First-principles data

RhPTe in P2_13; r2SCAN; average partial charge on rhodium by Bader partitioning: -0.07 e; average partial charge on phosphorus by Bader partitioning: -0.18 e; average partial charge on tellurium by Bader partitioning: 0.25 e
LaY5In6 in Immm; r2SCAN; plasma energy ħω_p along a: 3.6 eV; ωp (E ∥ b): 3.1 eV; ωp (E ∥ c): 3.3 eV
Y2Pt3CuAl4 in P-4m2; r2SCAN; Y 4d electron count per atom (filled states): 1.9; barycentre of the filled part of the Y 4d band referenced to the Fermi energy: -2.51 eV; Pt 5d electron count per atom (filled states): 9.1; barycentre of the filled part of the Pt 5d band referenced to the Fermi energy: -3.97 eV; Cu 3d electron count per atom (filled states): 9.7; barycentre of the filled part of the Cu 3d band referenced to the Fermi energy: -3.36 eV
Bi3TaO7 in C222_1; r2SCAN; zz component of the Ta electric-field-gradient tensor in its principal axis system: 3.94 ×10²¹ V/m²; electric field gradient asymmetry η at the tantalum nucleus: 0.95; Ta quadrupolar coupling magnitude: 302 MHz; highest Ta NQR frequency: 58.4 MHz
Ti2IBrCl2 in Pmn2_1; r2SCAN+U+rVV10; magnetization M: 0.0 μ_B/atom
Ga5RuO4 in C2/m; r2SCAN; volumetric mass density: 7.14 g/cm³; E_compound − E_competing phases: 89 meV per atom; energy of cohesion: 4.63 eV/atom; DOS(EF): 0.08 per eV per atom
calcium chromate(V) (Ca3Cr2O8) in C2; r2SCAN + SOC; magnetic polarization J (spin only): 0.14 T
LaGaTe2 in P2_1/m, O substitutional on Te (O_Te), site 2e at 0.7 0.25 0.42; r2SCAN+rVV10 with HSE06 band edges (remark: further charges may be stable); E(0/2-) - E_VBM: 1.17 eV; E_CBM - E(0/2-): 0.35 eV; E(2-/3-) - E_VBM: 1.45 eV; E_CBM - E(2-/3-): 0.07 eV; E(3-/4-) - E_VBM: 1.52 eV; E_CBM - E(3-/4-): 0.00 eV
RbHgTlTe in F-43m; r2SCAN + SOC; band gap Eg including spin-orbit coupling (r2SCAN): 1.00 eV
Cu2WO5 in C2/m; r2SCAN (remark: without LO-TO splitting); highest-frequency Γ mode without LO–TO splitting: 969 cm^-1
La2TiIr4Ge3 in P-4m2; r2SCAN; interband ε2 averaged over 800–2500 nm: 27
Be2SeS in P-4m2, mobile holes (h⁺); r2SCAN + SOC; thermopower S with 1e+18 carriers/cm³ at 900 K: 686 uV/K; thermopower S with 1e+19 carriers/cm³ at 900 K: 489 uV/K; thermopower S with 1e+20 carriers/cm³ at 900 K: 298 uV/K; thermopower S with 1e+21 carriers/cm³ at 900 K: 141 uV/K